Computed values

When Ni₃SnS₄ (space group P4̄3m, no. 215) is calculated with r²SCAN, the Poisson's ratio ν_H in the Hill approximation is 0.300, the speed of sound (longitudinal, polycrystalline) is 4.128 km s⁻¹, the transverse sound velocity v_t of the polycrystalline aggregate is 2.208 km s⁻¹ and the Debye temperature derived from elastic moduli is 283.7 K.
When AlSr₃O (space group Pm3̄m, no. 221) is calculated with DFT-LDA, the Poisson's ratio ν_H in the Hill approximation is 0.260, the speed of sound (longitudinal, polycrystalline) is 4.644 km s⁻¹, the transverse sound velocity v_t of the polycrystalline aggregate is 2.644 km s⁻¹ and the Debye temperature derived from elastic moduli is 296.4 K.
When AlMnNb₆ (space group Pm3̄, no. 200) is calculated with GGA-PBEsol, the Poisson's ratio ν_H in the Hill approximation is 0.316, the speed of sound (longitudinal, polycrystalline) is 6.064 km s⁻¹, the transverse sound velocity v_t of the polycrystalline aggregate is 3.143 km s⁻¹ and the Debye temperature derived from elastic moduli is 412.2 K.
We ran GAM on Lu4NO3 (space group Pm-3m) and found that its Poisson's ratio ν_H in the Hill approximation is 0.273, its speed of sound (longitudinal, polycrystalline) is 4.345 km s⁻¹, its transverse sound velocity v_t of the polycrystalline aggregate is 2.430 km s⁻¹ and its Debye temperature derived from elastic moduli is 334.1 K.
When Mo₂Nb (space group Fd3̄m, no. 227) is calculated with PET-OMat-S (machine-learned potential), the Poisson's ratio ν_H in the Hill approximation is 0.422, the speed of sound (longitudinal, polycrystalline) is 5.287 km s⁻¹, the transverse sound velocity v_t of the polycrystalline aggregate is 1.943 km s⁻¹ and the Debye temperature derived from elastic moduli is 254.0 K.
We ran GGA-PBEsol on NbV₄Ti (space group F4̄3m, no. 216) and found that its Poisson's ratio ν_H in the Hill approximation is 0.445, its speed of sound (longitudinal, polycrystalline) is 5.602 km s⁻¹, its transverse sound velocity v_t of the polycrystalline aggregate is 1.759 km s⁻¹ and its Debye temperature derived from elastic moduli is 244.6 K.
We ran GGA-PBEsol on Ni3AuO (space group Pm-3m) and found that its Poisson's ratio ν_H in the Hill approximation is 0.381, its speed of sound (longitudinal, polycrystalline) is 4.923 km s⁻¹, its transverse sound velocity v_t of the polycrystalline aggregate is 2.159 km s⁻¹ and its Debye temperature derived from elastic moduli is 325.5 K.
We ran SevenNet-l3i5 (machine-learned potential) on InFe₇C₂ (space group Fm3̄m, no. 225) and found that its Poisson's ratio ν_H in the Hill approximation is 0.364, its speed of sound (longitudinal, polycrystalline) is 6.650 km s⁻¹, its transverse sound velocity v_t of the polycrystalline aggregate is 3.077 km s⁻¹ and its Debye temperature derived from elastic moduli is 462.5 K.
When Pt₃SSe₅ (space group P31m, no. 157) is calculated with r2SCAN+D3(BJ) (remark: doubtful), the Poisson's ratio ν_H in the Hill approximation is 0.225.
We ran r²SCAN on PbW₃ (space group Pm3̄n, no. 223) (on the lattice of W3Ge) and found that its Poisson's ratio ν_H in the Hill approximation is 0.340, its speed of sound (longitudinal, polycrystalline) is 5.428 km s⁻¹, its transverse sound velocity v_t of the polycrystalline aggregate is 2.676 km s⁻¹ and its Debye temperature derived from elastic moduli is 360.0 K.
We ran r²SCAN on Tl2NiCl5 (space group I4mm) (remark: doubtful) and found that its Poisson's ratio ν_H in the Hill approximation is 0.418.